Calculated properties

Sc₂Ba₃O₅Te [P4/mmm, tetragonal]; r²SCAN; vibrational entropy at 50 K 35 J/(mol K); vibrational entropy at 100 K 106 J/(mol K); vibrational entropy at 200 K 224 J/(mol K); vibrational entropy at 298 K 315 J/(mol K); vibrational entropy at 600 K 491 J/(mol K); vibrational entropy at 1000 K 628 J/(mol K)
(0001)-oriented Cu₂Ni surface [P3̄m1, trigonal], thickness t = 12.2 Å; PBEsol+DMFT; γ 7.743 mJ/(mol K²)
LiC₅ [C2/m, monoclinic]; a learned potential, harmonic, at constant volume, without any electrons' part, on a structure that the potential relaxed and DFT didn't; MLIP harmonic CV(298 K) 66.6 J/(mol K)
ZnMnAsO6 [P-31c]; r2SCAN+U; energy above hull (E_hull) 101 meV per atom; D(EF) 0.42 per eV per atom; bare electronic specific heat coefficient γ 8.82 mJ/(mol K²); density 5.44 g/cc